Calculated properties

DFT (PBE) gives Nb5V2Ni6 (#166) a cell volume (hexagonal axes) of 544.4 Å³, a number of formula units Z of 3 and a volume per atom of 13.96 Å³.
HSE06 hybrid DFT predicts that RuRhCdSn (F-43m) has a volume of the unit cell of 257.2 Å³ and a number of formula units Z of 4.
SevenNet-0 (machine-learned potential) gives α-GaBr2 (Pnna) a volume of the conventional unit cell (24 atoms) of 882.9 Å³.
rev-vdW-DF2 gives Ge2SbAlTe5 (P3m1) a unit cell volume of 255.7 Å³ and a number of atoms in the cell of 9.